formula & symmetry & system & observed & method & remark & result \\
\hline
Sr2NiMoO6 & P21/c & - & - & r2SCAN+U & - & electron DOS mass mde 6.2 m_0; conduction band effective density of states Nc at room temperature 3.9e+20 cm⁻³; energy separation to the next conduction band of the same spin 0.00 eV; mh* 3.9 m_0; valence-band density-of-states effective mass 4.9 m_0; hole effective density of states (Nv) at room temperature 2.7e+20 cm⁻³ \\
Mg2Ir2Sn & Immm & - & - & r2SCAN & - & Ir 5d electron count per atom (filled states) 8.4; occupied Ir 5d band centre relative to EF -2.68 eV; Sn 5s electron count per atom (filled states) 1.5; occupied Sn 5s band centre relative to EF -8.37 eV; Sn 5p electron count per atom (filled states) 3.0; occupied Sn 5p band centre relative to EF -4.20 eV \\
Na2Mn2Cl7 & C2/m & - & - & r2SCAN+U+rVV10 & - & closest Mn–Cl contact distance 2.31 angstrom; closest Na–Cl contact distance 2.71 angstrom \\
Pb2SmAl3O8 & Pn-3m, No. 224 & zirconium dopant on a samarium site (ZrSm), in the growth that favours it most & - & r2SCAN with HSE06 band edges & further charges may be stable; The perfect crystal gains by a distortion that a defect or a carrier set off in another calculation, so it is probably unstable at 0 K, and these numbers are for the undistorted form & defect formation enthalpy with the Fermi energy at midgap 0.10 eV \\
potassium hydroxide & Cmc21, No. 36 & - & KOH (P21/m): cohesive energy 980.82 kJ/mol (enthalpy of atomisation at 298 K); KOH (α, P21/m): density 2.12 g/cm³ (298 K) & r2SCAN & - & energy above hull (E_hull) 0.0 meV per atom; crystal binding energy relative to isolated atoms 3.45 eV/atom; ρ_calc 2.29 g/cm3 \\
Tl2AgAlCl6 & P-3m1, No. 164 & - & - & r2SCAN+rVV10 & - & electron effective mass in the ab plane 0.69 m_0; electron mass parallel to the c-axis 0.76 m_0 \\
LaCu4 & I4/mmm, No. 139 & - & - & r2SCAN & - & La 5d electron count per atom (filled states) 2.4; occupied La 5d band centre relative to EF -2.58 eV; La 4f electron count per atom (filled states) 0.2; occupied La 4f band centre relative to EF -2.11 eV; Cu 3d electron count per atom (filled states) 9.8; occupied Cu 3d band centre relative to EF -3.10 eV \\
Cs2AgU3Se8 & Cm, No. 8 & - & - & r2SCAN+rVV10 & - & mean Cs Bader volume 39.7 Å^3; mean Ag Bader volume 21.2 Å^3; mean U Bader volume 20.4 Å^3; mean Se Bader volume 36.9 Å^3 \\
ordered PbSe0.2S0.8 & C2/m, No. 12 & - & - & r2SCAN+rVV10 shifted to the HSE06 gap & - & refractive index extrapolated to infinite wavelength 3.78; clamped-ion dielectric permittivity ε(∞) 14.3; RI at 589 nm 4.67; Δn (long-wavelength limit) 0.004; birefringence at 589 nm 0.020; direct absorption onset at α = 1 μm⁻¹ 0.94 eV \\
Ti2VIr & P42/mmc & - & - & r2SCAN & - & EFG tensor eigenvalue Vzz for Ti 5.44 ×10²¹ V/m²; titanium electric field gradient (EFG) asymmetry parameter 0.17; Ti NQCC (absolute value) 32.5 MHz; highest NQR transition frequency for Ti 6.94 MHz; EFG tensor eigenvalue Vzz for V 1.54 ×10²¹ V/m²; vanadium electric field gradient (EFG) asymmetry parameter 0.00 \\
zircon-type samarium arsenate & - & at 300 K & - & r2SCAN & - & phonon thermal conductivity along the a axis 9.9 W/(m·K); lattice thermal conductivity along [010] 9.9 W/(m·K); LTC along the c-axis 13 W/(m·K) \\
BaCaPtSi3 & Fmmm & - & - & r2SCAN & - & reflectivity (450 nm) 38 %; reflectivity (550 nm) 37 %; reflectivity (633 nm) 40 %; reflectivity (650 nm) 40 % \\